| compound | space group | case | functional | Sommerfeld constant [mJ/(mol K²)] |
|---|---|---|---|---|
| β-Cr$_{2}$N | - | - | PBEsol+DMFT | 12.195 |
| CoGa$_{3}$Ti$_{2}$ | P6$_{3}$/mmc, hexagonal | (10$\bar{1}$0)-oriented surface, 4.3 Å film | PBEsol+DMFT | 44.166 |
| HfSi$_{6}$Ti$_{2}$ | C222, orthorhombic | - | PBEsol+DMFT | 9.036 |
| Co8Li3ZnGe4 | I4/mmm | - | PBEsol+DMFT | 21.07 |
| AlNi$_{5}$Se$_{2}$ | I4/mmm, tetragonal | - | PBEsol+DMFT | 14.392 |
| CdCo$_{2}$Pt$_{8}$Zn | I4/mmm, tetragonal | at 5 GPa | PBEsol+DMFT | 161.9 |
| Mo$_{2}$N$_{4}$VZr | P2/m, monoclinic | P2/m order with 22% unlike pairs | PBEsol+DMFT | 11.040 |
| ClSV | C2/m, monoclinic | - | PBEsol+DMFT | 18.549 |
| Au$_{2}$IrLa$_{4}$Rh$_{3}$ | Cm, monoclinic | - | PBEsol+DMFT | 15.04 |
| VS2 | Cmcm | - | PBEsol+DMFT | 11.283 |
| Al$_{5}$Cu$_{2}$NiPt$_{2}$ | Amm2, orthorhombic | - | PBEsol+DMFT | 6.42 |
| Al$_{2}$C$_{2}$Cr$_{3}$Hf | P3m1, trigonal | - | PBEsol+DMFT | 15.456 |